fluorite plutonium dioxide, neutral Li_i defect, 24-site supercell
functional: DFT (r2SCAN)
net μ_spin per cell: 33 μ_B
largest on-site spin moment: 4.323 μ_B

ScSbO4 (No. 109), neutral Va_Sb defect, 24-site supercell
functional: DFT (r2SCAN)
net μ_spin per cell: 5 μ_B
largest on-site spin moment: 0.760 μ_B

Ac2CoSnO6 (No. 12), neutral Co_Ac defect, 30-site supercell
functional: r2SCAN+rVV10
remark: not the ground state
net μ_spin per cell: 13 μ_B
largest on-site spin moment: 2.785 μ_B

Rb2PdSSe (No. 36), neutral H_i defect, 30-site supercell
functional: r2SCAN+D3(BJ)-ATM
net μ_spin per cell: 1 μ_B
largest on-site spin moment: 0.246 μ_B

YSc6InN8 (R3m), neutral Sc vacancy (site 4 of 6), 48-atom cell
functional: DFT (r2SCAN)
remark: doubtful: the moment doesn't fit the electron count, so bands are partly filled on this k-mesh
net μ_spin per cell: 2.118 μ_B
largest on-site spin moment: 0.386 μ_B

germanium disulfide (GeS2) (No. 122), Mn_Ge defect, 1 in every 10 substituted
functional: DFT (PBEsol)
net μ_spin per cell: 3 μ_B
largest on-site spin moment: 2.566 μ_B

InGaSTe (No. 6), Bi_Te defect (4-fold site), 1 in every 8 substituted
functional: hybrid DFT (HSE06)
remark: doubtful
net μ_spin per cell: 0.500 μ_B
largest on-site spin moment: 0.071 μ_B

tetragonal calcium tungstate, Mn_Ca defect, 25% Mn doping
functional: AM05+U
net μ_spin per cell: 5 μ_B
largest on-site spin moment: 4.681 μ_B